formula	symmetry	theory	remark	result
MnFeAgAl3	I4/mmm	PET-OMat-S (machine-learned potential)	-	unit cell volume (24 atoms) 332.8 Å³
SiGe	R-3m	GFN1-xTB (tight binding)	-	unit cell volume (hexagonal axes) 276.3 Å³; number of formula units Z 6; volume per atom 23.03 Å³
Hf2WNb2N5	Immm	SevenNet-0 (machine-learned potential)	-	unit cell volume (Z = 2) 223.3 Å³
Fe3Zn2Sn	P-3m1	PET-OMat-S (machine-learned potential)	-	unit cell volume (6 atoms) 81.88 Å³; volume per atom 13.65 Å³
MgCo4B4	P42/nmc	r2SCAN	-	unit cell volume 161.6 Å³; number of atoms in the cell 18
Tl3Sc5O12	R3	r2SCAN	-	unit cell volume (hexagonal axes, 120 atoms) 1559 Å³
zinc-blende HgSe	F-43m	Stillinger-Weber (force field)	-	unit cell volume 225.2 Å³; number of formula units Z 4
Sr4MgZnSb3As	Cm	MACE-MPA-0+D3(BJ) (machine-learned potential)	-	unit cell volume 610.5 Å³; number of formula units Z 2
AlPS4	P222	PET-OMAD-S+D3(BJ) (machine-learned potential)	doubtful: it relaxed to a cell whose proportions differ from the given one's by over 8%	unit cell volume 273.0 Å³; number of atoms in the cell 12; volume per atom 22.75 Å³
Ta3W2Al6	Cmmm	EAM (force field)	doubtful: it relaxed to a cell whose proportions differ from the given one's by over 8%	unit cell volume (22 atoms) 392.5 Å³; volume per atom 17.84 Å³
Na2LiF3	Immm	r2SCAN	-	unit cell volume (12 atoms) 129.8 Å³
CuGaSe2	P63/mmc	SevenNet-l3i5 (machine-learned potential)	-	unit cell volume (8 atoms) 187.9 Å³
MgCoO2	P4/mmm	PBEsol	-	unit cell volume 38.15 Å³; number of formula units Z 1
Sr3Be4Si4B4O21	P21	r2SCAN	-	unit cell volume (72 atoms) 708.5 Å³
Y3Ga2Al2N7	R3m	PET-OMat-S (machine-learned potential)	-	unit cell volume (hexagonal axes) 483.1 Å³; number of atoms in the cell 42
orthorhombic tridymite (SiO2)	C2221	PBEsol	-	unit cell volume (24 atoms) 367.1 Å³; volume per atom 15.30 Å³
BeTe	R-3m	HSE06+D3	-	unit cell volume (hexagonal axes, 12 atoms) 280.3 Å³; volume per atom 23.36 Å³
HfTiO4	P21212	PBEsol	-	unit cell volume (12 atoms) 133.8 Å³
Rb4Ni2O5	P21/c	PBE+U	-	unit cell volume (22 atoms) 430.3 Å³
Ba2Au2SnAs	P-6m2	AM05	-	unit cell volume 173.6 Å³; number of formula units Z 1
CaZnGa3	I-4m2	PBEsol	-	unit cell volume (Z = 2) 187.3 Å³; volume per atom 18.73 Å³
Mg2In2Te5	C2	r2SCAN+rVV10	-	unit cell volume 628.7 Å³; number of atoms in the cell 18
AgCu3Al4Se8	P1	r2SCAN+rVV10	-	unit cell volume (Z = 1) 353.0 Å³
Al2PAs	P-4m2	PET-OMAD-S (machine-learned potential)	-	unit cell volume 86.51 Å³; number of formula units Z 1; volume per atom 21.63 Å³
CsCl-type CsBr	Pm-3m	HSEsol	-	unit cell volume 76.70 Å³; number of atoms in the cell 2
WSe2	P-6m2	HSE06+D3	-	unit cell volume (Z = 2) 113.8 Å³; volume per atom 18.96 Å³
Cu2MgO4	I41/amd	PBEsol	-	unit cell volume (28 atoms) 317.2 Å³
FeZn3	R-3m	r2SCAN	-	unit cell volume (hexagonal axes, 60 atoms) 789.0 Å³
calcium ferrite-type CaAl2O4	-	PBE0	-	unit cell volume (28 atoms) 262.6 Å³; volume per atom 9.380 Å³
Nb3W2Mo4	P-3m1	r2SCAN	-	unit cell volume 147.2 Å³; number of atoms in the cell 9
Mg5ZnO6	C2/m	rigid-ion Morse (force field)	-	unit cell volume (Z = 2) 226.7 Å³
La4Si2O8NF	P21	r2SCAN	-	unit cell volume (Z = 2) 480.6 Å³; volume per atom 15.02 Å³